Calculated properties

At the r2SCAN + spin-orbit coupling level, hole carriers in ScAgCa$_2$Te$_4$ [#10] (remark: The undoped crystal's own electrons and holes change the coefficient by 10 μV/K or more up to 10¹⁹ per cm³ at 600 K and up to 10²⁰ at 900 K, and the second set's often at heavier doping and lower temperature too. Those values, of which some even have their sign reversed, hang on the gap, and on giving electrons and holes the same relaxation time. r2SCAN usually makes a gap too narrow. HSE06 gives these bands a gap of 0.77 eV) shows a Seebeck coefficient (1e+18 cm⁻³ doping, 300 K) of 422 uV/K, a Seebeck coefficient (1e+19 cm⁻³ doping, 300 K) of 233 uV/K, a Seebeck coefficient (1e+20 cm⁻³ doping, 300 K) of 83 uV/K and a Seebeck coefficient (1e+21 cm⁻³ doping, 300 K) of 40 uV/K.
According to DFT-r2SCAN, AuPdV$_3$ [#107] has a stiffness coefficient c$_{11}$ of 191 GPa, a stiffness coefficient c$_{12}$ of 130 GPa, a stiffness coefficient c$_{13}$ of 140 GPa, a stiffness coefficient c$_{33}$ of 196 GPa, a stiffness coefficient c$_{44}$ of 78.5 GPa and a stiffness coefficient c$_{66}$ of 73.3 GPa.
According to r2SCAN with HSE06 band edges, a vacancy on the Sr sublattice ($\mathrm{V_{Sr}}$) in Sr$_2$BaO$_3$ [#164] (growth conditions most conducive to defect formation) (remark: further charges may be stable) has a defect formation energy of the 0 charge state for E$_F$ at the valence band edge of 3.78 eV, a defect formation energy of the -1 charge state for E$_F$ at the valence band edge of 3.95 eV and a defect formation energy of the -2 charge state for E$_F$ at the valence band edge of 5.22 eV.
At the DFT-r2SCAN level, MgTaNi4 [F-43m] shows a real dielectric function ε$_1$(633 nm) of -3.3 and an imaginary relative permittivity (2nk) at 633 nm of 22.